Simulation summary

| Formula | Space group | Method | Result |
|---|---|---|---|
| Ca6Pb2NF | Fm-3m | hybrid DFT (HSE06) | unit cell volume (Z = 4) 960.4 Å³ |
| tungsten digermanide | I4/mmm | DFT (PBE) | volume of the unit cell 93.58 Å³; number of formula units Z 2 |
| PtSeSO8 | Cm | MACE-MPA-0+D3(BJ) (machine-learned potential) | unit cell volume 327.7 Å³; number of formula units Z 2 |
| CdHgZnSe3 | C222_1 | Stillinger-Weber (force field) | volume of the conventional unit cell (Z = 4) 625.9 Å³; volume per atom 26.08 Å³ |
| Ge2SiC | R3m | DFT (PBEsol) | unit-cell volume (hexagonal axes) 382.4 Å³; number of atoms in the cell 24; volume per atom 15.93 Å³ |
| MgHg2CdTe4 | I-42m | r²SCAN+rVV10 | volume of the unit cell (16 atoms) 549.9 Å³ |
| Gd2Mo4O15 | P-1 | DFT (r2SCAN) | volume of the unit cell (63 atoms) 958.2 Å³ |
| TaWN2 | P31m | HISS | volume of the unit cell (Z = 3) 130.6 Å³; volume per atom 10.88 Å³ |
| Hf3Si5C8 | P3m1 | DFT (r2SCAN) | unit cell volume (16 atoms) 198.3 Å³; volume per atom 12.39 Å³ |
| SnGeTe2 | Pm | PET-OMAD-S (machine-learned potential) | cell volume V (4 atoms) 115.8 Å³; volume per atom 28.95 Å³ |
| Li3GdSb2 | P-3m1 | DFT (r2SCAN) | unit cell volume 129.8 Å³; number of atoms in the cell 6 |
| Rb3In2Sb2 | Immm | r²SCAN+rVV10 | unit-cell volume (Z = 2) 568.3 Å³; volume per atom 40.59 Å³ |
| HgTl2S | R3m | r²SCAN+rVV10 | unit-cell volume (hexagonal axes, 12 atoms) 355.8 Å³ |
| GaRhTe3 | R3m | r²SCAN+rVV10 | unit cell volume (hexagonal axes, Z = 3) 414.3 Å³; volume per atom 27.62 Å³ |
| SrY2Te3Se3 | Pmmn | r²SCAN+rVV10 | unit cell volume (18 atoms) 491.2 Å³ |
| O3-NaCoO2 | R-3m | DFT (PBEsol) | volume of the conventional unit cell (hexagonal axes, Z = 3) 111.3 Å³ |
| PtCuAuIn | I-4m2 | DFT (r2SCAN) | unit cell volume (Z = 2) 128.4 Å³ |
| CdMg3Se4 | Amm2 | PBEsol+D3 | cell volume 437.2 Å³; number of formula units Z 2 |
| Cd2SSe | P-4m2 | PET-MAD-S 1.6+D3(BJ) (machine-learned potential) | unit cell volume (4 atoms) 106.4 Å³ |
| MgLa2SnO6 | R-3 | DFT (r2SCAN) | volume of the unit cell (hexagonal axes, 30 atoms) 386.5 Å³; volume per atom 12.88 Å³ |
| SrCa3Cu4 | P3m1 | DFT (r2SCAN) | conventional cell volume 220.7 Å³; number of formula units Z 1; volume per atom 27.58 Å³ |
| K4InI3Br2 | C2/m | r²SCAN+D4 | cell volume V (Z = 2) 816.9 Å³ |
| Cd2Sn3O8 | P4_332 | DFT (r2SCAN) | unit cell volume 745.7 Å³; number of formula units Z 4; volume per atom 14.34 Å³ |
| YInGa2Al2N6 | P1 | MACE-MPA-0+D3(BJ) (machine-learned potential) | volume of the conventional unit cell 150.3 Å³; number of formula units Z 1 |
| YSbSe3 | Cc | DFT (PBEsol) | volume of the conventional unit cell 506.5 Å³; number of formula units Z 4 |
| RuAl2 | P4/mmm | DFT (PBEsol) | volume of the conventional unit cell 49.65 Å³; number of formula units Z 1; volume per atom 16.55 Å³ |
| ScZrIn | I4mm | N12 | unit cell volume 133.8 Å³; number of atoms in the cell 6 |
| Mg4Al3GaTe4Se6 | Cm | PET-OMAD-S+D3(BJ) (machine-learned potential) | unit cell volume (36 atoms) 866.8 Å³ |
| Ag3Ga4 | Amm2 | DFT (r2SCAN) | unit-cell volume (Z = 2) 247.5 Å³ |
| WCd7Zn8Sn16Sb32 | P-4 | r²SCAN+rVV10 | unit-cell volume 2084 Å³; number of formula units Z 1 |
| BaMnSc2S5 | Cmcm | r²SCAN+U+rVV10 | cell volume V (Z = 4) 779.8 Å³ |
| PdNiSi2 | Pmc2_1 | DFT (PBE) | conventional cell volume 109.0 Å³; number of atoms in the cell 8 |